## Rb(HF)F·H$_{2}$O [#4]
r2SCAN+rVV10 results
volume of the conventional unit cell: 161.4 Å³
number of atoms in the cell: 14

## BaIrInGe [#129]
r2SCAN meta-GGA results
volume of the conventional unit cell: 219.0 Å³
number of atoms in the cell: 8

## ZrRh3Zn2 [P-3m1]
r2SCAN meta-GGA results
volume of the conventional unit cell: 87.72 Å³
number of formula units Z: 1
volume per atom: 14.62 Å³

## TaZrMo$_{2}$P$_{4}$ [#38]
BEEF-vdW results
volume of the conventional unit cell: 253.3 Å³
number of atoms in the cell: 16

## NbPt3 [Pm-3m]
HSE06 hybrid DFT results
volume of the conventional unit cell: 62.05 Å³
number of atoms in the cell: 4

## AgPdSn$_{2}$ [#123]
PET-MAD-S 1.6 (machine-learned potential) results
volume of the conventional unit cell (Z = 1): 81.48 Å³
volume per atom: 20.37 Å³

## HfZrTiN3 [P3m1]
GGA-PBEsol results
volume of the conventional unit cell: 65.07 Å³
number of formula units Z: 1

## PuSi2 [P6/mmm]
rMS-RPBEl results
remark: not the ground state
volume of the conventional unit cell: 53.71 Å³
number of atoms in the cell: 3

## B$_{2}$CS [#122]
r2SCAN meta-GGA results
volume of the conventional unit cell (16 atoms): 141.1 Å³
volume per atom: 8.820 Å³

## Ba$_{3}$As$_{2}$S$_{8}$ [#164]
PET-OMat-S (machine-learned potential) results
volume of the conventional unit cell: 362.9 Å³
number of atoms in the cell: 13

## Fe$_{4}$Ga$_{2}$O$_{9}$ [#12]
r2SCAN meta-GGA results
volume of the conventional unit cell (60 atoms): 653.4 Å³

## antiferroelectric potassium cyanide
r2SCAN+D3 results
volume of the conventional unit cell (6 atoms): 132.3 Å³

## Hf4RhAu [P4/mmm]
DFT-LDA results
volume of the conventional unit cell (Z = 1): 110.9 Å³

## Ra$_{2}$PbTiO$_{6}$ [#194]
r2SCAN meta-GGA results
volume of the conventional unit cell (40 atoms): 608.8 Å³

## Sn$_{8}$Si$_{7}$C [#160]
BEEF-vdW results
volume of the conventional unit cell (hexagonal axes): 1287 Å³
number of formula units Z: 3
volume per atom: 26.81 Å³

## NiCdZnSn [#156]
GGA-PBEsol results
volume of the conventional unit cell (4 atoms): 74.29 Å³
volume per atom: 18.57 Å³